First-principles data

| Compound | Space group | Case | Functional | Remark | Result |
|---|---|---|---|---|---|
| Ga4HgP4Se | R3m, #160 | Hg vacancy defect, Δμ at the growth limit of lowest defect ΔHf | r2SCAN with HSE06 band edges | further charges may be stable | charge-state +1 formation energy (EF at the VB maximum) 1.93 eV; charge-state 0 formation energy (EF at the VB maximum) 1.69 eV; charge-state -1 formation energy (EF at the VB maximum) 1.77 eV; charge-state -2 formation energy (EF at the VB maximum) 1.98 eV |
| wurtzite beryllium monosulfide | P6_3mc, #186 | - | r²SCAN | without LO-TO splitting | highest-frequency Γ mode without LO–TO splitting 609 cm^-1 |
| Hf8C3N2 | C2/m | - | r²SCAN | - | intermediate principal plasma energy normalized to the largest 0.86; solar absorption efficiency of a flat surface 48 %; luminous transmittance in daylight (200 nm film) 0.00 %; plasmonic quality factor −ε1/ε2 at 555 nm 0.00; power reflection coefficient at 555 nm 49 %; difference in %R between polarizations (λ = 555 nm) 2 points |
| film of cubic LuMg(110) on tetragonal Si3Ge(112) [diamond structure (110)] | - | - | r2SCAN+rVV10 | this method failed a lab check: work of separation | interface separation energy 2.97 J/m2 |
| CsYLuF7 | Amm2 | - | PBEsol | without LO-TO splitting | highest-frequency Γ mode without LO–TO splitting 490 cm^-1 |
| ZrTaV2O6 | R3 | - | BEEF-vdW | - | density of states N(E) averaged over approximately EF ± 0.2 eV 0.327 states/eV per atom; DOS spin polarization near EF -59.98 %; largest local magnetic moment (spin contribution) 2.289 Bohr magnetons |
| MnGeO | Cm | - | r²SCAN | - | manganese 3d density of states at the Fermi energy per eV per manganese atom 0.22; germanium 4s density of states at the Fermi energy per eV per germanium atom 0.064; germanium 4p density of states at the Fermi energy per eV per germanium atom 0.35; oxygen 2p density of states at the Fermi energy per eV per oxygen atom 0.082 |
| C28H28Br2N4O10Zn | P-1, #2 | - | r2SCAN+rVV10 | - | E_hull 207 meV atom⁻¹; energy of cohesion 4.92 eV atom⁻¹; ρ 1.88 g/cm3 |